Simulation summary

## Ba2Co3LaO7 (P1)
PBE+U results
cell volume V: 185.8 Å³
number of atoms in the cell: 13

## HfNZr2 (Immm)
r2SCAN meta-GGA results
volume of the conventional unit cell (Z = 2): 144.9 Å³

## Ga3Al5N7As (R3m)
MACE-MPA-0 (machine-learned potential) results
unit cell volume (hexagonal axes): 587.0 Å³
number of atoms in the cell: 48
volume per atom: 12.23 Å³

## AsLiMnO (Pmma)
WC results
unit cell volume: 110.3 Å³
number of atoms in the cell: 8
volume per atom: 13.78 Å³